MACE-MPA-0 (machine-learned potential) run on O1 Rb1 Se1 Y1 (Pmm2) (remark: doubtful: it relaxed to a cell whose proportions differ from the given one's by over 8%) finished: conventional cell volume (Z = 1) = 121.9 Å³
PET-OMat-S (machine-learned potential) run on As3 Hf8 P1 Pd4 (Cm) finished: unit cell volume = 592.8 Å³, number of formula units Z = 2